{"compound": "w-BN", "space_group": "P63mc", "system": "-0.8% biaxial strain in the (11-20) plane", "method": "DFT (PBEsol)", "average electron effective mass [mₑ]": 0.41}
{"compound": "orthorhombic Ho2Ni2BeB6", "space_group": "Cmmm, #65", "method": "r2SCAN meta-GGA", "remark": "4f moments left out", "magnetic moment [μB/atom]": 0.00}
{"compound": "tetragonal LaCrO4", "space_group": "I41/amd, #141", "method": "r2SCAN meta-GGA", "V/N [Å³/atom]": 15.0}
{"compound": "PbGe2Si3C3Sn3", "space_group": "Cm", "method": "DFT (PBE)", "D(E) averaged from about 0.4 eV below to about 0.4 eV above EF [states/eV per atom]": 0.242}
{"compound": "tetragonal CdTl2Te4", "space_group": "I-4, #82", "method": "DFT (PBEsol)", "shear modulus (VRH average) [GPa]": 12.57, "Hill Young's modulus EH [GPa]": 32.19, "elastic constant C11 [GPa]": 33.10, "elastic constant C12 [GPa]": 18.37, "elastic constant C13 [GPa]": 19.89, "elastic constant C33 [GPa]": 37.89}
{"compound": "hexagonal HfMoN2", "space_group": "P-6m2, #187", "method": "DFT (PBEsol)", "D(E) averaged from about 0.2 eV below to about 0.2 eV above EF [states/eV per atom]": 0.612, "mean Fermi speed [10⁵ m/s]": 2.859, "shear modulus (VRH average) [GPa]": 133.4, "Hill Young's modulus EH [GPa]": 350.2, "elastic constant C11 [GPa]": 503.2, "elastic constant C12 [GPa]": 202.5}
{"compound": "cubic K2S", "space_group": "Fm-3m, #225", "system": "at p = 6 GPa", "method": "DFT (PBEsol)", "bulk modulus K [GPa]": 45}
{"compound": "CaInSe", "space_group": "P4/nmm", "method": "r2SCAN+rVV10", "minimum plasma energy over polarizations [eV]": 1.72, "solar absorptance of a flat surface [%]": 45, "Q_LSP (−ε′/ε″) at 633 nm": 0.50, "reflectance at 633 nm [%]": 59, "visible light transmittance of a film 10 nm thick [%]": 74, "absolute reflectance anisotropy between polarizations at 633 nm [points]": 49}
{"compound": "orthorhombic Rb2Al2H3", "space_group": "Pmma, #51", "method": "r2SCAN meta-GGA", "V/N [Å³/atom]": 25.6}
{"compound": "tetragonal TlCuSe", "space_group": "P4/nmm, #129", "method": "r2SCAN+rVV10", "ρ [g/cm³]": 8.61, "ΔE vs. competing phases [meV per atom]": 26, "cohesion energy [eV per atom]": 3.35}
{"compound": "Mo2ReS6", "system": "2D sheet", "method": "BLYP", "formation energy per atom [eV per atom]": -0.72}
{"compound": "trigonal Gd2ONH", "space_group": "P3m1, #156", "method": "r2SCAN meta-GGA", "V/N [Å³/atom]": 13.8}
{"compound": "orthorhombic Co2RhSn2", "space_group": "Pmc21, #26", "method": "r2SCAN meta-GGA", "maximum on-site magnetic moment [μB]": 1.61, "magnetic polarization J [T]": 0.00, "magnitude of the spin polarization at the Fermi level [%]": 0.0, "energy gain of the FM state over the most stable alternative spin configuration [meV per magnetic atom]": -42}
{"compound": "tetragonal VO(PO4)", "space_group": "P4/nmm, #129", "method": "r2SCAN meta-GGA", "magnetic moment [μB/atom]": 0.00}
{"compound": "orthorhombic PbZrS3", "space_group": "Pnma, #62", "method": "PBEsol, of the electrons alone, at long wavelengths", "n": 3.655, "Δn": 0.011}
{"compound": "Al2TeS4", "space_group": "I4/m", "method": "r2SCAN, of the electrons alone, at long wavelengths", "Δn": 0.551, "n": 2.550}